| Crystal | Space group | Method | Remark | Energy relative to zinc blende [meV/atom] |
|---|---|---|---|---|
| wurtzite SiGe | P63mc | hybrid DFT (HSE06) | doubtful: it includes the strain energy of another functional's geometry | 13.49 |
| ZnTe | P6_422 | Stillinger-Weber (force field) | doubtful: it relaxed to a cell whose proportions differ from the given one's by over 8% | 359.9 |